Compound; Symmetry; Functional; Remark; Result
La6PtSn2; P-62m; DFT (r2SCAN); -; magnetic moment 0.00 μB/formula unit
B2 TiCo; Pm-3m; HSE03; doubtful; magnetic moment 0.93 μB per formula unit
hexagonal Nb3WSe8; P6_3/mmc; vdW-DF-cx; -; magnetic moment 0.00 μB per formula unit
tetragonal NdSb; I4/mmm; DFT (r2SCAN); -; total spin moment per formula unit 0.00 μB
rhombohedral Ba2MnTiO6; R-3m; DFT (r2SCAN); -; magnetic moment 0.00 μB per formula unit
trigonal VZr2S6; P-31m; BEEF-vdW; another spin order may be lower; total magnetic moment per formula unit 1.00 μB
hexagonal BaNi4O7; P6_3/m; hybrid DFT (HSE06); another spin order may be lower; total magnetic moment per formula unit 4.00 Bohr magnetons
tetragonal RbAgO; I4/mmm; DFT (r2SCAN); -; magnetic moment 0.00 μB/formula unit